Within r2SCAN, Ca2 Cu1 Rh1 [Amm2, No. 38] is found to have a mean atoms-in-molecules (AIM) charge on Ca of 1.30 e, a mean atoms-in-molecules (AIM) charge on Rh of -1.66 e and a mean atoms-in-molecules (AIM) charge on Cu of -0.94 e.

Within r2SCAN, Au1 In1 Lu1 [P6̄2m, No. 189] is found to have a mean atoms-in-molecules (AIM) charge on Lu of 1.69 e, a mean atoms-in-molecules (AIM) charge on Au of -1.71 e and a mean atoms-in-molecules (AIM) charge on In of 0.02 e.